First-principles data

r2SCAN+rVV10 gives TiGeSe$_3$ in #62 an average Bader charge of Ti of 1.72 e, an average Bader charge of Ge of 0.72 e and an average Bader charge of Se of -0.82 e.
r2SCAN+rVV10 with HSE06 band edges gives Cu$_2$HgSiTe$_4$(001) (I$\bar{4}$2m) with a Nb(110) (Im$\bar{3}$m) overlayer (remark: this method failed a lab check: a barrier's change between two metals on one substrate) an electron Schottky barrier of 0.471 eV and a hole Schottky barrier of 0.222 eV.